First-principles data

Within r2SCAN, Ti₅WAl₂ (space group I4/mmm, no. 139) is found to have an energy above hull of 36 meV/atom, a cohesive energy of 5.08 eV/atom, a states at Fermi level of 0.45 per eV per atom, an unenhanced Sommerfeld coefficient of 8.48 mJ/(mol K²), a density of 6.02 g/cm³ and a formation energy with spin-orbit coupling of -0.253 eV/atom.

NbRuPd (space group Cmcm, no. 63) was studied in r2SCAN, where its energy above hull equals 63 meV/atom, its cohesive energy equals 5.91 eV/atom, its states at Fermi level equals 0.71 per eV per atom, its unenhanced Sommerfeld coefficient equals 5.01 mJ/(mol K²) and its density equals 10.81 g/cm³.